1. Rb<sub>2</sub>HgU<sub>3</sub>Se<sub>8</sub> in P1, triclinic: r²SCAN+rVV10 4p orbital population per Rb atom (occupied states) 6.0, band center ε_4p − E<sub>VBM</sub> of occupied Rb states -11.01 eV, 5d orbital population per Hg atom (occupied states) 10, band center ε_5d − E<sub>VBM</sub> of occupied Hg states -5.57 eV, 6d orbital population per U atom (occupied states) 2.5, 5f orbital population per U atom (occupied states) 2.8
2. Ca2LaInSe4 in P2/m, at 300 K: r²SCAN+rVV10 (remark: These force constants put the top of the spectrum at 230 cm⁻¹, where frozen waves give 243, so the fit is doubtful) cutoff frequency for 50% of the phonon heat transport 43 1/cm, cutoff frequency for 90% of the phonon heat transport 112 1/cm
3. RbScPuCl6 in P-31c: r²SCAN+rVV10 electron density-of-states effective mass 8.5 m₀, electron effective density of states (Nc) at room temperature 6.2e+20 cm^-3, energy difference from the first conduction band to the next with the same spin 0.00 eV, separation between the spin-up and spin-down conduction band minima 0.28 eV, hole effective mass 33 m₀, valence band DOS mass 18 m₀
4. Ag3S2Br2 in C2/m: r2SCAN meta-GGA average net Bader charge per Ag atom 0.53 e, average net Bader charge per S atom -0.27 e, average net Bader charge per Br atom -0.53 e
5. CdZnO2 in Pna21, Al on Zn's site, in the growth that favours it most: r²SCAN with HSE06 band edges (remark: further charges may be stable; Its formation energy is below zero at every Fermi level, so either the crystal takes up this defect in bulk, or a competing phase that would limit it isn't listed) formation energy (charge +1, Fermi level at VBM) -2.15 eV
6. ZrTi<sub>2</sub>Nb<sub>2</sub> in P2/c, monoclinic: r2SCAN meta-GGA ρλ product along the least favorable axis 21.0 ×10⁻¹⁶ Ω m²
7. Ca<sub>2</sub>SnO<sub>4</sub> in P-62m, hexagonal, temperature: 300: Boltzmann equation in PET-MAD, on a structure that the potential relaxed and DFT didn't average lattice thermal conductivity at room temperature from the Boltzmann transport equation with a machine-learned potential 3.99 W/m·K, largest eigenvalue of the κ<sub>l</sub> tensor at room temperature (MLIP + BTE) 7.30 W/m·K, LTC in the most thermally resistive direction at room temperature from the phonon Boltzmann equation with MLIP force constants 2.33 W/m·K, MLIP-based Boltzmann-transport lattice thermal conductivity anisotropy (highest/lowest direction) at room temperature 3.14, MLIP-BTE average κ<sub>lat</sub> at room temperature with no isotope scattering 4.02 W/m·K, phonon ⟨Γ/ω⟩ at room temperature (MLIP, BTE) 3.04 %
8. TaFe<sub>2</sub>Pt<sub>9</sub> in P4/mmm, tetragonal: r2SCAN meta-GGA absolute local spin moment on Fe including SOC 3.60 μB
9. MoSeS/PdSe<sub>2</sub> van der Waals heterostructure: r²SCAN+rVV10 binding energy E<sub>b</sub> 16.02 meV/Å², interlayer distance 3.271 Å, interface dipole potential step 0.063 eV
10. amorphous Si57Mg37Ge6 oxide: r2SCAN meta-GGA (remark: a learned potential made the glass) static dielectric constant 6.422
11. SrMg<sub>5</sub> in P6/mmm, hexagonal, no spin: r²SCAN+rVV10 ΔE<sub>f</sub> -0.05 eV per atom
12. As2SeSCl2 in Pm: r²SCAN+D3(BJ) (remark: doubtful: the cell and its end members may not have kept one structure) enthalpy of mixing ΔH<sub>mix</sub> from the P21/m end members AsSCl and AsSeCl 2.656 meV per atom
13. V<sub>6</sub>PtSb in Pm-3, cubic: r2SCAN meta-GGA ρ<sub>calc</sub> 8.98 g/cm3
14. PtTeS/MoTeS van der Waals heterostructure: r²SCAN+rVV10 with HSE06 band edges CBM of PtTeS relative to MoTeS -0.432 eV
15. Fe<sub>2</sub>Co<sub>3</sub>Pt<sub>4</sub> in C2/m, monoclinic: r2SCAN meta-GGA N_3d(E<sub>F</sub>) of Fe in states/(eV·Fe atom) 0.55, N_3d(E<sub>F</sub>) of Co in states/(eV·Co atom) 0.66, N_5d(E<sub>F</sub>) of Pt in states/(eV·Pt atom) 0.27
16. TiFeNiIr in Pmmm, orthorhombic, 193Ir Mössbauer spectrum: r2SCAN meta-GGA Ir Mössbauer isomer shift with respect to iridium metal 1.39 mm/s
17. YHfAl<sub>4</sub> in F-43m, cubic: r2SCAN meta-GGA elastic stiffness constant C<sub>11</sub> 233 GPa, elastic stiffness constant C<sub>12</sub> 40.3 GPa, elastic stiffness constant C<sub>44</sub> 79.1 GPa
18. Cr<sub>2</sub>MnRuN in Amm2, orthorhombic: r2SCAN meta-GGA V<sub>zz</sub>(N) 1.65 ×10²¹ V/m², asymmetry parameter of the electric field gradient at N 0.09, absolute value of the nuclear quadrupole coupling constant of nitrogen 0.814 MHz, highest N NQR frequency 0.628 MHz
19. hexagonal Li<sub>2</sub>O<sub>2</sub> in P6<sub>3</sub>/mmc, hexagonal, temperature: 300: HSE06 hybrid DFT lattice thermal conductivity (LTC) along the highest-LTC direction, HSE06-BTE, 300 K 5.25 W/m·K, κ<sub>L</sub>,avg (300 K, isotopically pure, BTE, HSE06) 5.01 W/m·K, Γ<sub>4ph</sub>/Γ<sub>total</sub> of heat-carrying modes (300 K, BTE, HSE06) 23.0 %, phonon MFP at 50% of cumulative κ<sub>L</sub> at room temperature from the HSE06 Boltzmann transport equation 4.2 nm, aa component of the lattice thermal conductivity tensor at room temperature (phonon Boltzmann equation, DFT-HSE06) 5.25 W/m·K, HSE06 phonon thermal conductivity in the b direction at room temperature from Boltzmann transport theory 5.25 W/m·K
20. NbRuRhGa in F-43m, cubic: r2SCAN meta-GGA C<sub>abs</sub>/V of a small sphere in water (400–700 nm) 5.3 μm²/μm³, C<sub>abs</sub>/V of a small sphere in water (700–1350 nm) 3.4 μm²/μm³
21. C1b MnNiSb: r2SCAN meta-GGA relative energy of the ZrBeSi-type structure 270 meV per atom
22. Ga5Sn3 in P4/mmm: PET-OMAD-S (machine-learned potential) (remark: without LO-TO splitting) ω<sub>max</sub>(Γ) 130 1/cm
23. CsMnO<sub>4</sub> in Pnma, orthorhombic: r2SCAN meta-GGA average net Bader charge per Cs atom 0.94 e, average net Bader charge per Mn atom 2.07 e, average net Bader charge per O atom -0.75 e
24. Fm-3m Mg<sub>2</sub>Si (111) on Fm-3m Li<sub>2</sub>S (110), lattice match 2: r²SCAN+rVV10 with HSE06 band edges VBM of Mg<sub>2</sub>Si relative to Li<sub>2</sub>S 2.57 eV, CBM of Mg<sub>2</sub>Si relative to Li<sub>2</sub>S -1.22 eV
25. Gd<sub>2</sub>Co<sub>2</sub>GaC in Immm, orthorhombic: r2SCAN meta-GGA (remark: the magnetic order is undecided) maximum on-site magnetic moment 7.01 μB, net magnetization 0.00 T, absolute value of the spin polarization at E<sub>F</sub> 0.00 %, energy change from FM to the most stable non-FM ordering -1 meV per magnetic atom
26. NbPd<sub>6</sub>Sn in P4/mmm, tetragonal: r2SCAN meta-GGA R(450 nm) 60 %, R(550 nm) 65 %, R(633 nm) 60 %, R(650 nm) 60 %
27. TlPdPuSe<sub>3</sub> in Cmcm, orthorhombic: r²SCAN+rVV10 ΔE<sub>f</sub> -0.99 eV per atom
28. Ba<sub>4</sub>SrAu<sub>2</sub>S<sub>7</sub>O in Cm, monoclinic, -1.5% biaxial strain in the (100) plane: HSE06 hybrid DFT computed minimum direct energy gap 1.183 eV
29. LaIrGe in I4<sub>1</sub>md, tetragonal: r2SCAN meta-GGA average Bader volume of La 21.7 Å3, average Bader volume of Ir 26.7 Å3, average Bader volume of Ge 19.7 Å3
30. BaPd<sub>2</sub>SnS<sub>4</sub> in I-42m, tetragonal: r2SCAN meta-GGA R(450 nm) 22 %, R(550 nm) 25 %, R(633 nm) 30 %, R(650 nm) 30 %
31. Si(111)/WSi<sub>2</sub>(110) heterointerface with Ge atoms occupying Si sites, 0.49×10¹⁴ per cm²: r2SCAN meta-GGA (remark: an idealized interface; this method failed its lab check) change in electron barrier height upon doping 0.00 eV
32. MgSnGe2O6 in C2/c: HSE06 hybrid DFT computed E<sub>g</sub> (direct) 3.16 eV, computed SOC-corrected band gap 3.04 eV, computed minimum direct band gap with spin-orbit coupling 3.15 eV